DFT results

CuMg3O4 (I4/mmm); HSE06; calculated band gap 0.77 eV
BaGdCl5 (C2/c); HSE06; calculated band gap 5.25 eV
FrAmI3 (Cmcm); HSE06; calculated band gap 2.10 eV
Co2AlSi (Fm-3m); r2SCAN; calculated band gap 0.00 eV
Ta3Mn7FeAl (P3m1); r2SCAN; calculated band gap 0.00 eV
LaFe2Al2B (P4/mmm); r2SCAN; calculated band gap 0.00 eV
FeScTeO6 (P42nm); HSE06; calculated band gap 3.27 eV
Mg3NiGa3Ge2 (P-62m); r2SCAN; calculated band gap 0.00 eV
La2TiNbO3N3 (Pm); HSE06; calculated band gap 2.40 eV
C6H18SSi2 (C2/c), 8 GPa; HSE06+D3; calculated band gap 5.98 eV
U3ScSb5 (P63/mcm); r2SCAN+rVV10; calculated band gap 0.00 eV
Nb4AlC3 (P63/mmc); r2SCAN; calculated band gap 0.00 eV [measured: band gap = 0 eV (Ti4AlN3 type, metallic, no gap)]
LiCdI3 (C2/m); r2SCAN+rVV10; calculated band gap 2.99 eV
Cd3SeS2 (Fdd2); HSE06; calculated band gap 1.89 eV
RbAgSiCl6 (P312); DD-r2SCANH; calculated band gap 6.24 eV
Na3Ce3PuS8 (R-3m); HSE06; calculated band gap 1.33 eV
Cd3ZnS2Te2 (R3m); HSE12; calculated band gap 1.24 eV
Ca3Sn (P63/m); r2SCAN; calculated band gap 0.00 eV
Tl4SmDy3S8 (R-3m); HSE06 (remark: 4f levels left out); calculated band gap 2.03 eV
PdCu6Ge2 (Immm); HSE06; calculated band gap 0.00 eV
Rb3Ce2NdSe6 (C2/m); r2SCAN+rVV10 (remark: 4f levels left out); calculated band gap 0.99 eV
ZnPtO3 (R3c); r2SCAN+rVV10; calculated band gap 1.28 eV
AgCu3Al2 (P3m1), (11-20) face, 4.1 Å thin film; HSE06; calculated band gap 0.00 eV
Ti2PtAl3 (P3m1); MS-PBEl; calculated band gap 0.00 eV
Cu3Al3SeS5 (P31m); HSE06; calculated band gap 0.62 eV
Cs2SrMnCl6 (Fm-3m); r2SCAN+U+rVV10; calculated band gap 4.87 eV
CaMnO2 (R-3m); HSE06; calculated band gap 3.97 eV
Ti2Mo2C3 (R-3m), in the Zr2Mo2C3 lattice; r2SCAN; calculated band gap 0.00 eV
SrIrNi (Imma); PBEsol; calculated band gap 0.00 eV
CdAs2 (P-3m1); HSE06 with spin-orbit coupling; calculated band gap 0.00 eV [measured: CdAs2 (tetragonal, I4122): band gap = 1.0 eV]
Sr4Bi2O9 (P21/c); HSE06; calculated band gap 2.36 eV
RbKGa2Cl8 (R-3); r2SCAN+rVV10; calculated band gap 5.26 eV